Simulation summary

We ran PBEsol on Al1 Ga2 N3 (P3m1) and found that its unit cell volume (Z = 2) is 132.8 Å³.

We ran r2SCAN+rVV10 on tau-MnAl (P4/mmm) and found that its unit cell volume is 26.69 Å³ and its number of formula units Z is 1.

We ran r2SCAN on Au3 Sn1 Y2 (Pmm2) and found that its unit cell volume is 134.7 Å³ and its number of formula units Z is 1.

When Fe4CuNi2 (R-3m) is calculated with PBE, the unit cell volume (hexagonal axes) is 247.7 Å³ and the number of formula units Z is 3.

We ran PET-MAD-S 1.6+D3(BJ) (machine-learned potential) on Ag1 As1 F4 (P4/mmm) and found that its unit cell volume is 78.15 Å³ and its number of formula units Z is 1.

When N4 Si2 Zr1 (P21/m) is calculated with PET-OMat-S (machine-learned potential), the unit cell volume (Z = 2) is 176.5 Å³ and the volume per atom is 12.61 Å³.

When As2 In5 P3 (I-4m2) is calculated with PET-OMAD-S (machine-learned potential), the unit cell volume is 530.1 Å³, the number of formula units Z is 2 and the volume per atom is 26.50 Å³.

We ran r2SCAN+rVV10 on Ba1 O12 Sr3 Ti4 (Im-3m) and found that its unit cell volume is 482.8 Å³, its number of formula units Z is 2 and its volume per atom is 12.07 Å³.

When Pd2CuSn4 (R-3m) is calculated with HISS, the unit cell volume (hexagonal axes) is 431.7 Å³, the number of formula units Z is 3 and the volume per atom is 20.56 Å³.

We ran r2SCANh on Ti5Sn17O38(AsO6)(AsO4) (C2) and found that its unit cell volume is 1660 Å³ and its number of formula units Z is 2.

We ran PBEsol on Ag2 Al8 Cu2 Ni3 Pt1 (Fmm2) and found that its unit cell volume (Z = 4) is 875.8 Å³ and its volume per atom is 13.68 Å³.

When Ru1 Sn2 (I4/mcm) is calculated with r2SCAN, the unit cell volume is 234.8 Å³ and the number of formula units Z is 4.

We ran PET-MAD-S 1.6 (machine-learned potential) on zinc-blende CdTe (F-43m) and found that its unit cell volume (Z = 4) is 281.6 Å³.

We ran r2SCAN on Al1 Ga2 La1 (Cmcm) and found that its unit cell volume is 349.8 Å³ and its number of atoms in the cell is 16.

When ScCuSi (P63/mmc) is calculated with r2SCAN-L, the unit cell volume (6 atoms) is 95.52 Å³.

When Mo1 Nb1 Ta1 W1 (F-43m) is calculated with TM, the unit cell volume (16 atoms) is 266.3 Å³.

When Cr1 Li1 O8 Sb4 (P-4b2) is calculated with r2SCAN, the unit cell volume (Z = 2) is 415.8 Å³.

We ran PBEsol on MoSi2-type AlAu2 and found that its unit cell volume (6 atoms) is 96.80 Å³.

When CO2 (carbon dioxide) (Pbcn) is calculated with rev-vdW-DF2, the unit cell volume (Z = 4) is 174.0 Å³.

We ran HSE06 on As1 Cd2 P3 Si2 (C2) and found that its unit cell volume is 350.1 Å³ and its number of formula units Z is 2.

When Ca1 Cl1 Cs2 I3 (Immm) is calculated with r2SCAN0, the unit cell volume is 649.2 Å³ and the number of formula units Z is 2.

We ran r2SCAN on Ca2Ir2ZnAl (Ibam) and found that its unit cell volume (Z = 4) is 479.3 Å³.

When Ba3WO6 (tribarium tungstate) (R-3) is calculated with PBEsol, the unit cell volume (hexagonal axes) is 1085 Å³ and the number of formula units Z is 6.

When As1 Co1 H1 Sc1 (P4/nmm) is calculated with r2SCAN, the unit cell volume (8 atoms) is 97.12 Å³.